## PbUO2(SeO3)2 (space group Pmc2_1, no. 26), substitutional Cl on the O site (Cl_O), 4c site (0.35, 0.35, 0.61)
r2SCAN with HSE06 band edges results
(+/0) charge transition level above the VBM: 2.54 eV
(+/0) charge transition level below the CBM: 1.01 eV
(0/-) charge transition level above the VBM: 2.75 eV
(0/-) charge transition level below the CBM: 0.80 eV

## ZrMo2O8 (space group C2/m), C on O's site, site 8j at 0.11 0.24 0.82
r2SCAN+rVV10 with HSE06 band edges results
(+/0) charge transition level above the VBM: 2.87 eV
(+/0) charge transition level below the CBM: 1.42 eV

## ordered Mg0.75Hg0.25Te (space group P-43m, no. 215), Te monovacancy (V_Te)
DD-RSH-CAM results
remark: further charges may be stable
(2+/0) charge transition level above the VBM: 1.43 eV
(2+/0) charge transition level below the CBM: 1.08 eV

## LuBi3O6 (space group R-3), F on O's site, site 18f at 0.02 0.17 0.87
r2SCAN with HSE06 band edges results
(+/0) charge transition level above the VBM: 2.77 eV

## ErBi2O4Cl (space group P4/mmm, no. 123), interstitial H (H_i)
DFT-HSE06 results
remark: 4f levels left out
(+/0) charge transition level above the VBM: 2.45 eV
(+/0) charge transition level below the CBM: 0.00 eV

## Ag2Al2Se3S (space group C2, no. 5), substitutional N on the S site (N_S)
DFT-HSE06 results
(0/-) charge transition level above the VBM: 0.45 eV
(0/-) charge transition level below the CBM: 2.06 eV

## ordered Hf0.5Zr0.5O2 (space group Pc, no. 7), Sr–Ti defect pair (Sr_Hf–Ti_Hf), chemically ordered alloy
PBE0 results
remark: the host may rearrange around Sr_Hf–Ti_Hf(0)
(0/2-) charge transition level above the VBM: 1.76 eV

## Li2B6O9F2 (space group Cc, no. 9), F monovacancy (V_F), on the 4a site, fractional coordinates 0.27, 0.36, 0.15
r2SCAN with HSE06 band edges results
remark: further charges may be stable
(+/0) charge transition level above the VBM: 5.89 eV
(+/0) charge transition level below the CBM: 2.23 eV
(0/-) charge transition level above the VBM: 7.14 eV
(0/-) charge transition level below the CBM: 0.98 eV

## rock-salt LaP, substitutional O on the P site (O_P)
DFT-HSE06 results
(+/0) charge transition level above the VBM: 0.13 eV
(+/0) charge transition level below the CBM: 0.00 eV

## 6H-RbMgF3, substitutional Li on the Mg site (Li_Mg), 4f position, fractional coordinates 1/3, 2/3, 0.65
r2SCAN with HSE06 band edges results
remark: further charges may be stable
(0/-) charge transition level above the VBM: 3.13 eV
(0/-) charge transition level below the CBM: 6.17 eV

## Ag2InGaSe4 (space group I-4, no. 82), substitutional N on the Se site (N_Se)
DFT-HSE06 results
(0/-) charge transition level above the VBM: 0.19 eV
(0/-) charge transition level below the CBM: 1.00 eV

## tilasite (CaMg(AsO4)F), O monovacancy (V_O), 8f site, fractional coordinates 0.18, 0.44, 0.92
r2SCAN with HSE06 band edges results
remark: further charges may be stable
(2+/0) charge transition level above the VBM: 2.68 eV
(2+/0) charge transition level below the CBM: 3.63 eV

## DyBi2O4I (space group P4/mmm, no. 123), interstitial H (H_i)
DFT-HSE06 results
remark: 4f levels left out
(+/0) charge transition level above the VBM: 2.17 eV
(+/0) charge transition level below the CBM: 0.00 eV

## BaW2TeO9 (space group P21), La on Ba's site
DD-RSH-CAM results
remark: further charges may be stable
(+/0) charge transition level above the VBM: 4.40 eV
(+/0) charge transition level below the CBM: 1.37 eV

## Ag2CdSiTe4 (space group I-42m, no. 121), Ag antisite on the Cd site (Ag_Cd)
r2SCAN+rVV10 with HSE06 band edges results
(0/-) charge transition level above the VBM: 0.04 eV
(0/-) charge transition level below the CBM: 1.07 eV

## CdZn2Te3 (space group Cc, no. 9), Te antisite on the Zn site (Te_Zn), on the 4a site, fractional coordinates 0.0, 0.42, 0.0
r2SCAN+rVV10 with HSE06 band edges results
(2+/+) charge transition level above the VBM: 0.17 eV
(2+/+) charge transition level below the CBM: 1.84 eV
(+/0) charge transition level above the VBM: 0.59 eV
(+/0) charge transition level below the CBM: 1.43 eV
(0/-) charge transition level above the VBM: 1.33 eV
(0/-) charge transition level below the CBM: 0.68 eV